Computed values

GGA-PBE run on Sm2Co5B2C2 (space group Pbam) finished: conventional cell volume (22 atoms) = 245.3 Å³
LDA run on delafossite copper(I) aluminate (space group R-3m, no. 166) finished: unit cell volume (hexagonal axes) = 115.9 Å³, number of formula units Z = 3, volume per atom = 9.656 Å³
r²SCAN run on Y3Rh2Cu (space group P-3m1, no. 164) finished: conventional cell volume = 242.8 Å³, number of formula units Z = 2, volume per atom = 20.23 Å³
rVV10 run on MoWTe4 (space group C2/m, no. 12) finished: cell volume = 638.6 Å³, number of formula units Z = 4, volume per atom = 26.61 Å³
PET-MAD-S 1.6 (machine-learned potential) run on zinc-blende indium(III) phosphide finished: conventional cell volume (8 atoms) = 205.7 Å³
PET-OMAD-S (machine-learned potential) run on V3Ta2NbC6 (space group P-6, no. 174) finished: cell volume = 131.5 Å³, number of atoms in the cell = 12
HSE run on Cd4SSeTe2 (space group Cm, no. 8) finished: volume of the conventional unit cell = 497.8 Å³, number of formula units Z = 2
r2SCAN+D3(BJ) run on Zn5S2Te3 (space group R3m, no. 160) finished: cell volume (hexagonal axes) = 732.9 Å³, number of formula units Z = 3
LDA run on orthorhombic germanium monoselenide finished: volume of the unit cell = 174.1 Å³, number of formula units Z = 4
r²SCAN run on NbZnAl2 (space group P4/mmm, no. 123) finished: cell volume V = 61.24 Å³, number of formula units Z = 1
MACE-MPA-0 (machine-learned potential) run on Al5Sb2P2As (space group C2) finished: cell volume V = 486.8 Å³, number of formula units Z = 2, volume per atom = 24.34 Å³
PET-OMat-S (machine-learned potential) run on In4Sn (space group C2/m, no. 12) finished: volume of the conventional unit cell (Z = 2) = 276.8 Å³
HSE run on CsNiCl3 (cesium nickel trichloride) (space group P6_3/mmc, no. 194) finished: unit cell volume = 279.2 Å³, number of formula units Z = 2
r²SCAN run on RhCuGa2 (space group Cmme) finished: unit cell volume (Z = 4) = 214.7 Å³
LDA run on TaPdPt2 (space group Pmmn, no. 59) finished: cell volume = 119.2 Å³, number of atoms in the cell = 8
r²SCAN run on RuRhPt (space group I4mm, no. 107) finished: unit cell volume = 84.96 Å³, number of atoms in the cell = 6, volume per atom = 14.16 Å³
GGA-PBEsol run on CaMoO4 (space group P4/nbm) finished: unit cell volume = 150.6 Å³, number of formula units Z = 2
r2SCAN+rVV10 run on 2H-molybdenum diselenide finished: volume of the conventional unit cell = 125.4 Å³, number of atoms in the cell = 6
r²SCAN run on TiNbWPb (space group I4/mmm, no. 139) finished: unit cell volume = 317.8 Å³, number of atoms in the cell = 16
r²SCAN run on TaGa2Ge2 (space group Pmma, no. 51) finished: volume of the unit cell = 1422 Å³, number of formula units Z = 16
r²SCAN run on LuNiC2 (space group Amm2, no. 38) finished: cell volume = 91.36 Å³, number of atoms in the cell = 8
r²SCAN run on Ca2Cu3P4 (space group Ibam, no. 72) finished: unit-cell volume = 600.5 Å³, number of formula units Z = 4
r²SCAN run on LiHf4Ta14Re16Bi4 (space group Cm, no. 8) finished: conventional cell volume (Z = 2) = 1431 Å³, volume per atom = 18.35 Å³
r²SCAN run on YIn7P8 (space group F-43m, no. 216) finished: volume of the conventional unit cell = 1697 Å³, number of formula units Z = 4